According to r2SCAN+rVV10, C₈H₁₆Br₄S₄Sn (space group Cmcm) has a conventional cell volume of 1687 Å³ and a number of atoms in the cell of 132.